First-principles data

r²SCAN gives rhombohedral Nb2Ti2C3N in R-3m, rhombohedral a magnetic moment of 0.00 μB/formula unit.
r²SCAN gives cubic UTlO3 in Pm-3m, cubic a magnetic moment of 0.00 μB/formula unit.
r²SCAN gives monoclinic HgLa2O4 in C2/m, monoclinic a magnetic moment of 0.00 μB/formula unit.
r²SCAN+U predicts that rhombohedral Tc3Mo2Ba6O18 in R-3m, rhombohedral (remark: the magnetic order is undecided) has a magnetic moment of 3.00 μB/formula unit.
r²SCAN gives trigonal Al3Pt2 in P-3m1, trigonal a magnetic moment of 0.00 μB/formula unit.
HSE06 gives hexagonal LiCsTe in P63/mmc, hexagonal a magnetic moment of 0.00 μB/formula unit.
r²SCAN gives hexagonal TlMgSc in P63/mmc, hexagonal (remark: the magnetic order is undecided) a magnetic moment of 0.00 μB/formula unit.
PBEsol gives cubic Al2Ti6C in Fm-3m, cubic a magnetic moment of 1.85 μB/formula unit.
r²SCAN predicts that monoclinic VNiF5 in C2/c, monoclinic (remark: another spin order may be lower) has a magnetic moment of 4.00 μB/formula unit.
r²SCAN+rVV10 gives orthorhombic BiLaO2Te in Cmcm, orthorhombic a magnetic moment of 0.00 μB/formula unit.
r²SCAN+rVV10 predicts that Sr4FeO5 in Immm has a magnetic moment of 0.00 μB/formula unit.
r²SCAN+U gives monoclinic Mn3Y2O6 in C2/m, monoclinic (remark: the magnetic order is undecided) a magnetic moment of 0.00 μB/formula unit.
v2-sregTM gives rhombohedral V2NbTaSe6 in R3, rhombohedral (remark: another spin order may be lower) a magnetic moment of 3.39 μB/formula unit.
r²SCAN gives Gd2NiSi2 in Cmcm a magnetic moment of 14.83 μB/formula unit.
PBEsol gives monoclinic Ru4CoRh3 in P2/m, monoclinic (remark: another spin order may be lower) a magnetic moment of 0.62 μB/formula unit.
r²SCAN+rVV10 gives monoclinic Al2AgNaS4 in Pc, monoclinic a magnetic moment of 0.00 μB/formula unit.
r²SCAN+rVV10 predicts that orthorhombic Al5As3S3 in Pmc21, orthorhombic has a magnetic moment of 0.00 μB/formula unit.
HSE06 predicts that tetragonal CoMnTe2 in P-4m2, tetragonal (remark: doubtful; other calculations of this phase find no net moment) has a magnetic moment of 2.0 μB/formula unit.
r²SCAN predicts that tetragonal Ni3CoLa2P4 in P-4m2, tetragonal has a magnetic moment of 1.59 μB/formula unit.
r²SCAN gives rhombohedral YLa3 in R-3m, rhombohedral a magnetic moment of 0.00 μB/formula unit.
LDA predicts that tetragonal RuMnYSi2 in I-4m2, tetragonal has a magnetic moment of 2.58 μB/formula unit.
r²SCAN gives monoclinic Ni3CoSi4 in P21/m, monoclinic a magnetic moment of 0.00 μB/formula unit.
r²SCAN predicts that TiP-type ZrAs in P63/mmc has a magnetic moment of 0.00 μB/formula unit.
r²SCAN+rVV10 gives Rb6OsP4 in P63mc a magnetic moment of 0.00 μB/formula unit.